Simulation summary

A random alloy of Sr0.5Y0.5PtSn (Pnma) was studied in r²SCAN, where its volume equals 23.1 Å^3/atom.